Simulation summary

TbBi2O4Br (P4/mmm, tetragonal); r2SCAN; constant-volume heat capacity at 50 K: 52.8 J/(mol K); constant-volume heat capacity at 100 K: 96.8 J/(mol K); constant-volume heat capacity at 200 K: 148.0 J/(mol K); constant-volume heat capacity at 298 K: 171.2 J/(mol K); constant-volume heat capacity at 600 K: 191.2 J/(mol K); constant-volume heat capacity at 1000 K: 196.8 J/(mol K)
BaSrAg2Te2F2 (P4mm); r2SCAN; constant-volume heat capacity at 50 K: 96.0 J/(mol K); constant-volume heat capacity at 100 K: 152.8 J/(mol K); constant-volume heat capacity at 200 K: 184.8 J/(mol K); constant-volume heat capacity at 298 K: 192.8 J/(mol K); constant-volume heat capacity at 600 K: 197.6 J/(mol K); constant-volume heat capacity at 1000 K: 199.2 J/(mol K)
BeSnN2 (Pna21); r2SCAN; constant-volume heat capacity at 50 K: 7.2 J/(mol K); constant-volume heat capacity at 100 K: 19.2 J/(mol K); constant-volume heat capacity at 200 K: 44.4 J/(mol K); constant-volume heat capacity at 298 K: 64.4 J/(mol K); constant-volume heat capacity at 600 K: 88.4 J/(mol K); constant-volume heat capacity at 1000 K: 95.2 J/(mol K)
HfAu3 (Pmmn, orthorhombic); r2SCAN; constant-volume heat capacity at 50 K: 55.6 J/(mol K); constant-volume heat capacity at 100 K: 84.4 J/(mol K); constant-volume heat capacity at 200 K: 95.6 J/(mol K); constant-volume heat capacity at 298 K: 98.0 J/(mol K); constant-volume heat capacity at 600 K: 99.2 J/(mol K); constant-volume heat capacity at 1000 K: 99.6 J/(mol K)
AgSn2As3 (Cc); r²SCAN+rVV10; constant-volume heat capacity at 50 K: 59.4 J/(mol K); constant-volume heat capacity at 100 K: 105.0 J/(mol K); constant-volume heat capacity at 200 K: 135.0 J/(mol K); constant-volume heat capacity at 298 K: 142.8 J/(mol K); constant-volume heat capacity at 600 K: 148.2 J/(mol K); constant-volume heat capacity at 1000 K: 148.8 J/(mol K)
BaPtV2O8 (P-3, trigonal); r2SCAN; constant-volume heat capacity at 50 K: 47 J/(mol K); constant-volume heat capacity at 100 K: 102 J/(mol K); constant-volume heat capacity at 200 K: 176 J/(mol K); constant-volume heat capacity at 298 K: 218 J/(mol K); constant-volume heat capacity at 600 K: 270 J/(mol K); constant-volume heat capacity at 1000 K: 288 J/(mol K)
melilite-type Ba2MnSi2O7; r²SCAN+U; constant-volume heat capacity at 50 K: 49 J/(mol K); constant-volume heat capacity at 100 K: 108 J/(mol K); constant-volume heat capacity at 200 K: 176 J/(mol K); constant-volume heat capacity at 298 K: 217 J/(mol K); constant-volume heat capacity at 600 K: 269 J/(mol K); constant-volume heat capacity at 1000 K: 287 J/(mol K)
half-Heusler ZrRuSb; r2SCAN; constant-volume heat capacity at 50 K: 25.5 J/(mol K); constant-volume heat capacity at 100 K: 53.7 J/(mol K); constant-volume heat capacity at 200 K: 68.4 J/(mol K); constant-volume heat capacity at 298 K: 72.0 J/(mol K); constant-volume heat capacity at 600 K: 74.1 J/(mol K); constant-volume heat capacity at 1000 K: 74.7 J/(mol K)
Ga4TeSe3 (P63mc, hexagonal); r²SCAN+rVV10; constant-volume heat capacity at 50 K: 69.6 J/(mol K); constant-volume heat capacity at 100 K: 132.8 J/(mol K); constant-volume heat capacity at 200 K: 176.8 J/(mol K); constant-volume heat capacity at 298 K: 188.8 J/(mol K); constant-volume heat capacity at 600 K: 196.8 J/(mol K); constant-volume heat capacity at 1000 K: 198.4 J/(mol K)
coesite (SiO2) (C2/c, monoclinic); r2SCAN; constant-volume heat capacity at 50 K: 4.8 J/(mol K); constant-volume heat capacity at 100 K: 15.0 J/(mol K); constant-volume heat capacity at 200 K: 32.4 J/(mol K); constant-volume heat capacity at 298 K: 44.1 J/(mol K); constant-volume heat capacity at 600 K: 62.1 J/(mol K); constant-volume heat capacity at 1000 K: 69.6 J/(mol K) [experimental value: heat capacity = 10.75 cal/(mol K) (coesite, 298 K)]
cubic perovskite CsHgF3 (Pm-3m); r2SCAN; constant-volume heat capacity at 50 K: 60.5 J/(mol K); constant-volume heat capacity at 100 K: 92.0 J/(mol K); constant-volume heat capacity at 200 K: 112.0 J/(mol K); constant-volume heat capacity at 298 K: 118.0 J/(mol K); constant-volume heat capacity at 600 K: 123.0 J/(mol K); constant-volume heat capacity at 1000 K: 124.0 J/(mol K)
Ba4SiAs4 (P-43n); r²SCAN+rVV10; constant-volume heat capacity at 50 K: 108.0 J/(mol K); constant-volume heat capacity at 100 K: 171.0 J/(mol K); constant-volume heat capacity at 200 K: 205.2 J/(mol K); constant-volume heat capacity at 298 K: 215.1 J/(mol K); constant-volume heat capacity at 600 K: 222.3 J/(mol K); constant-volume heat capacity at 1000 K: 223.2 J/(mol K)
La2MnVO6 (P21/c, monoclinic); r²SCAN+U; constant-volume heat capacity at 50 K: 36 J/(mol K); constant-volume heat capacity at 100 K: 94 J/(mol K); constant-volume heat capacity at 200 K: 171 J/(mol K); constant-volume heat capacity at 298 K: 206 J/(mol K); constant-volume heat capacity at 600 K: 237 J/(mol K); constant-volume heat capacity at 1000 K: 245 J/(mol K)
Sr2CaTe3 (P-3m1, trigonal); r²SCAN+rVV10; constant-volume heat capacity at 50 K: 75.0 J/(mol K); constant-volume heat capacity at 100 K: 121.8 J/(mol K); constant-volume heat capacity at 200 K: 141.6 J/(mol K); constant-volume heat capacity at 298 K: 145.8 J/(mol K); constant-volume heat capacity at 600 K: 148.8 J/(mol K); constant-volume heat capacity at 1000 K: 149.4 J/(mol K)
Ba2Sn3S8 (C2/m); r²SCAN+rVV10; constant-volume heat capacity at 50 K: 95 J/(mol K); constant-volume heat capacity at 100 K: 191 J/(mol K); constant-volume heat capacity at 200 K: 274 J/(mol K); constant-volume heat capacity at 298 K: 300 J/(mol K); constant-volume heat capacity at 600 K: 317 J/(mol K); constant-volume heat capacity at 1000 K: 322 J/(mol K)
MgTa2O6 (Pmn21, orthorhombic); r2SCAN; constant-volume heat capacity at 50 K: 22.5 J/(mol K); constant-volume heat capacity at 100 K: 64.8 J/(mol K); constant-volume heat capacity at 200 K: 133.2 J/(mol K); constant-volume heat capacity at 298 K: 169.2 J/(mol K); constant-volume heat capacity at 600 K: 207.0 J/(mol K); constant-volume heat capacity at 1000 K: 217.8 J/(mol K)